DFT results

Task: estimate the DFT-HSE06 result for Co interstitial migration in bixbyite Y2O3 (charge state +1, unpaired electrons: 2) (remark: this method missed its lab check).
Answer: migration energy E_m for 3D transport 1.13 eV